{"formula": "AuBiSe2", "sg": "P3m1", "xc": "PBEsol", "cell volume V [Å³]": 114.6, "number of atoms in the cell": 4}
{"formula": "FeInNbRu", "sg": "F4̄3m", "xc": "r2SCAN", "unit-cell volume (Z = 4) [Å³]": 242.0}
{"formula": "NiSn₂", "sg": "Fm3̄m", "xc": "r2SCAN", "unit cell volume (12 atoms) [Å³]": 240.9}
{"formula": "Co₂MoV", "sg": "Fm3̄m", "xc": "r2SCAN", "conventional cell volume [Å³]": 205.1, "number of atoms in the cell": 16}
{"formula": "Hg₄O₄Re", "sg": "Fddd", "xc": "r2SCAN", "unit cell volume [Å³]": 1816, "number of atoms in the cell": 72, "volume per atom [Å³]": 25.22}
{"formula": "hexagonal lanthana", "xc": "PW91", "cell volume (Z = 1) [Å³]": 83.17}
{"formula": "CaHgSn", "sg": "P63mc", "xc": "r2SCAN+rVV10", "volume of the unit cell (Z = 2) [Å³]": 155.0, "volume per atom [Å³]": 25.84}
{"formula": "Cu₃Nb", "sg": "P4/mmm", "xc": "LDA", "volume of the unit cell (Z = 1) [Å³]": 50.01, "volume per atom [Å³]": 12.50}
{"formula": "VAlO3", "sg": "P21/m", "xc": "PET-OMat-S+D3(BJ) (machine-learned potential)", "remark": "not the ground state", "cell volume (Z = 2) [Å³]": 110.1, "volume per atom [Å³]": 11.01}
{"formula": "NaGaO₂ (sodium gallate)", "sg": "I4̄2d", "xc": "optB88-vdW", "volume of the unit cell (16 atoms) [Å³]": 209.9}
{"formula": "FeGaPb", "sg": "F4̄3m", "xc": "r2SCAN-L", "remark": "not the ground state", "volume of the unit cell [Å³]": 245.7, "number of atoms in the cell": 12, "volume per atom [Å³]": 20.48}
{"formula": "Sr2MnCu2O5", "sg": "Cmmm", "xc": "PBE+U", "cell volume V (Z = 2) [Å³]": 283.4}